Calculated properties

VPd₁₂Bi₃ in P4/mmm by r²SCAN => states at Fermi level with spin-orbit coupling 0.65 per eV per atom
LiPa₂Pt₃ in C2/m by r²SCAN => states at Fermi level with spin-orbit coupling 0.89 per eV per atom
Y₄MgAg₂Au in R3̄m by r²SCAN => states at Fermi level with spin-orbit coupling 0.72 per eV per atom
HfCo₂Ga₃ in P6/mmm by r²SCAN => states at Fermi level with spin-orbit coupling 0.34 per eV per atom